Computed values

* BaSb2Bi in C2/m, #12: r²SCAN unit cell volume 599.9 Å³, number of atoms in the cell 16
* Tl3(BH4)Br2 in P3m1, #156: r²SCAN unit cell volume (Z = 1) 227.1 Å³, volume per atom 22.71 Å³
* AgAuCu4I4Br4 in Imm2, #44: GFN1-xTB (tight binding) unit cell volume (28 atoms) 878.2 Å³
* Ga2AlAsSe3 in Cm, #8: PBE0-1/3 unit cell volume 342.8 Å³, number of atoms in the cell 14
* rhombohedral Sb in R-3m, #166: PET-OMAD-S (machine-learned potential) unit cell volume (hexagonal axes, 6 atoms) 178.6 Å³
* zinc-blende ZnSe: GGA-PBEsol unit cell volume 178.5 Å³, number of formula units Z 4
* Ba6WH6O6 in R-3, #148: r2SCAN+rVV10 unit cell volume (hexagonal axes, Z = 3) 1066 Å³
* ScCrO3 in R3c, #161: HSE06 unit cell volume (hexagonal axes) 314.4 Å³, number of atoms in the cell 30
* InGa2AlP4 in Pm, #6: PET-OMAD-S (machine-learned potential) unit cell volume 171.8 Å³, number of atoms in the cell 8
* Ba3Ti2O7 in Imm2: r²SCAN unit cell volume 344.2 Å³, number of atoms in the cell 24
* ScAgO2 in R3m: GGA-PBE unit cell volume (hexagonal axes, 12 atoms) 162.2 Å³, volume per atom 13.51 Å³
* La2Ti4CoIr3 in Amm2: PET-OMat-S (machine-learned potential) unit cell volume (20 atoms) 393.9 Å³
* Zr2CoP2 in P63/mmc, #194: r²SCAN unit cell volume 159.8 Å³, number of atoms in the cell 10
* Na2LiMnH6 in P-3m1, #164: MS-B86bl unit cell volume 117.2 Å³, number of formula units Z 1
* A15 V3Sn: vdW-DF2 unit cell volume 129.0 Å³, number of formula units Z 2, volume per atom 16.12 Å³
* Rb2InGe4As7 in Amm2, #38: r²SCAN unit cell volume 797.4 Å³, number of atoms in the cell 28
* LaRh2P2 in P4/nmm: r²SCAN unit cell volume 169.6 Å³, number of formula units Z 2
* Zr4Bi3AsSe4 in Cm, #8: PET-OMAD-S (machine-learned potential) unit cell volume (24 atoms) 552.5 Å³
* LaBr2I in R-3m: vdW-DF-cx unit cell volume (hexagonal axes, 24 atoms) 798.6 Å³
* Ag5In4 in P-1, #2: GGA-PBEsol unit cell volume (9 atoms) 174.3 Å³, volume per atom 19.37 Å³
* NiPdO4 in P2/c: r2SCAN+rVV10 unit cell volume 125.3 Å³, number of formula units Z 2, volume per atom 10.44 Å³
* NiBNBi in P4/nmm, #129: PBE+D3(BJ) unit cell volume (8 atoms) 103.8 Å³
* LiTlCdS2 in R3m, #160: r²SCAN unit cell volume (hexagonal axes, Z = 3) 347.4 Å³
* HfGeSn3S5Se5 in P3m1, #156: PBE+D3(BJ) unit cell volume 345.3 Å³, number of atoms in the cell 15, volume per atom 23.02 Å³